DFT results

BaAl4O7 (space group Pnma, #62), p-type transport / HSE06 + spin-orbit coupling (remark: The holes are so heavy that they may hop rather than move in bands, which the calculation assumes) / thermoelectric power (TEP) at 900 K with doping of 1e+18 per cubic centimetre: 850 μV/K / thermoelectric power (TEP) at 900 K with doping of 1e+19 per cubic centimetre: 652 μV/K / thermoelectric power (TEP) at 900 K with doping of 1e+20 per cubic centimetre: 453 μV/K / thermoelectric power (TEP) at 900 K with doping of 1e+21 per cubic centimetre: 254 μV/K
tin tungstate (SnWO4) (space group Pnna, #52) / hybrid DFT (HSE06) / calculated band-gap energy: 2.1 eV; vs measured: band gap = 1.7 eV (α, orthorhombic)
LaMgZn (space group P-6m2, #187) / DFT (r2SCAN) / calculated band-gap energy: 0.0 eV
antifluorite Rh2As / DFT (r2SCAN) / plasma frequency ω_p: 6.3 eV / rms Fermi velocity √⟨v_F²⟩: 0.83 ×10⁶ m/s / logarithmic average phonon frequency ω_log: 17 meV / Allen–Dynes root-mean-square phonon frequency ω_2: 20 meV / EPC constant λ × second moment of the phonon energy ⟨ω²⟩: 66 meV² / energy below which phonons contribute 50% of the EPC constant λ: 16 meV
Y6Ge2PS3 (space group C2/m, #12) / DFT (r2SCAN) / Bader volume averaged over Y sites: 15.6 Å^3 / Bader volume averaged over Ge sites: 33.0 Å^3 / Bader volume averaged over P sites: 30.8 Å^3 / Bader volume averaged over S sites: 29.1 Å^3
W0.639Mo0.361Se2 (space group P6_3/mmc, #194), random-alloy phase / r2SCAN+rVV10 / mean separation between nearest-neighbor molybdenum and selenium atoms: 2.53 Å / mean separation between nearest-neighbor tungsten and selenium atoms: 2.53 Å
La2MgGa7 (space group P-4m2, #115) / DFT (r2SCAN) / elastic stiffness C11: 93.4 GPa / elastic stiffness C12: 53.7 GPa / elastic stiffness C13: 59.7 GPa / elastic stiffness C33: 94.3 GPa / elastic stiffness C44: 36.1 GPa / elastic stiffness C66: 43.5 GPa
Cu2MgSnTe4 (space group I-42m, #121), absolute temperature 300 K / r2SCAN+rVV10 / a-axis κ_ph within one 100 nm crystallite: 3.2 W m-1 K-1 / lattice thermal conductivity along the b axis within a single 100 nm grain: 3.2 W m-1 K-1 / lattice thermal conductivity along the c axis within a single 100 nm grain: 2.2 W m-1 K-1
Mg3V5O8 (space group P4_2/mmc, #131) / r2SCAN+U / magnetic moment: 0.0 μB/atom
B2 YAg(110) on a cubic SnF3(110) substrate / r2SCAN+rVV10 with HSE06 band edges (remark: this method failed a lab check: a barrier's change between two metals on one substrate) / E_c − E_F at the interface: 1.36 eV / E_F − E_v at the interface: 2.61 eV
Mn2TaGe (space group I4/mmm, #139) / DFT (r2SCAN) / Mn-projected spin moment magnitude from a calculation with spin-orbit coupling: 3.43 Bohr magnetons
SrGa (space group Pnma, #62) / DFT (r2SCAN) / formation enthalpy: -0.5 eV atom⁻¹